Simulation summary

At the DD-RSH-CAM level, the Siᵢ defect in moganite (SiO₂) (C2/c) shows a (4+/2+) CTL above the VBM of 3.48 eV, a (4+/2+) CTL below the CBM of 7.40 eV, a (2+/0) CTL above the VBM of 6.14 eV, a (2+/0) CTL below the CBM of 4.74 eV, a (0/1−) CTL above the VBM of 7.64 eV and a (0/1−) CTL below the CBM of 3.24 eV. According to r2SCAN+rVV10, the (10-1) surface of Ac2MgHfTe6 (P21/c) has a surface formation energy of 0.6 J m-2. At the HSE06 level, the (010) surface of SrWO4 (P2/c) (5.8 Å film) shows a surface electron affinity χ of 1.8 eV. At the r2SCAN level, scheelite-type WCaO₄ shows an average vibrational frequency of the calcium atoms of 205 1/cm, an average vibrational frequency of the tungsten atoms of 191 1/cm and an average vibrational frequency of the oxygen atoms of 464 1/cm. According to HSE06, V₄SnO₁₂ (C2) has a computed Eg of 4.2 eV. According to LDA, the (110) face of AlCo₂Si (Fm-3m) (7.9 Å film) has a net magnetization of 0.0 μB/atom. According to r2SCAN, SnGa₄O₇ (Pmn2₁) (remark: signs depend on the cell's orientation) has a piezoelectric stress coefficient e15 of -0.15 C/m2, a piezoelectric stress coefficient e24 of -0.21 C/m2, a piezoelectric stress coefficient e31 of -0.11 C/m2, a piezoelectric stress coefficient e32 of -0.28 C/m2 and a piezoelectric stress coefficient e33 of -1.02 C/m2. According to r2SCAN+rVV10 shifted to the HSE06 gap, C₁₉H₁₅ClN₄O (Cc) has a n∞ of 1.86, an electronic contribution to the dielectric constant of 3.47, a n(589 nm) of 1.95, a long-wavelength refractive-index anisotropy of 0.208, a Δn at 589 nm of 0.252 and a νd of 12. According to r2SCAN, SnCdLi₂Se₂Te₂ (C2) has a lattice parameter along the a axis of 13.77 Å, a unit-cell parameter b of 6.164 Å, a unit cell dimension c of 6.138 Å, a theoretical density of 4.654 g/cm3, a ⟨dNN⟩ of 2.609 Å and a lattice angle β of the conventional cell of 115.6 degrees. According to r2SCAN+rVV10, Bi₄RhTe (C2/c) has a Drude plasma energy ħΩ_p of 2.78 eV, a Fermi-surface rms average of vF of 4.75 ×10⁵ m/s, a ρλ of 32.7 ×10⁻¹⁶ Ω m², a smallest principal plasma frequency of 1.77 eV, a plasma frequency along the direction where it is highest of 3.24 eV and a product of resistivity and electron mean free path along the most favourable axis of 25.1 ×10⁻¹⁶ Ω m². According to r2SCAN with HSE06 band edges, the Li_Zn defect in ordered Mg₀.₂₅Zn₀.₇₅S (I-42m) (site 4d at 0 0.5 0.25) (remark: further charges may be stable) has a number of singly occupied orbitals in the 0 charge state of 1 and a number of singly occupied orbitals in the -1 charge state of 0.00. At the r2SCAN+rVV10 level, Np₂CeTl₂S₆ (C2/m) shows a ⟨q_Bader⟩(Tl) of 0.62 e, a ⟨q_Bader⟩(Ce) of 1.91 e, a ⟨q_Bader⟩(Np) of 1.92 e and a ⟨q_Bader⟩(S) of -1.17 e. At the r2SCAN level, IrCrP (Pnma) shows a N(EF) including spin-orbit coupling of 0.05 per eV per atom and a cohesive energy Ec including the spin-orbit interaction of 4.98 eV per atom. At the r2SCAN level, HfMg₃Sc₄ (P4/mmm) shows a 11 component of the elastic stiffness tensor in Voigt notation of 112 GPa, a 12 component of the elastic stiffness tensor in Voigt notation of 9.2 GPa, a 13 component of the elastic stiffness tensor in Voigt notation of 48.0 GPa, a 33 component of the elastic stiffness tensor in Voigt notation of 70.6 GPa, a 44 component of the elastic stiffness tensor in Voigt notation of 59.3 GPa and a 66 component of the elastic stiffness tensor in Voigt notation of 19.7 GPa. According to r2SCAN+rVV10, Fe(110) on top of GeO₂(110) (rutile type) (remark: this method failed a lab check: a work of adhesion's change between two substrates) has a work of separation (WoS) of 1.96 J m-2, a work of adhesion (limited to the metal's work of cohesion) of 1.96 J m-2 and an equilibrium contact angle of 108 degrees. At the r2SCAN level, Ni₄HfAs₂ (P4₂/mnm) shows a ρλ product along the least favorable axis of 14.6 ×10⁻¹⁶ Ω m².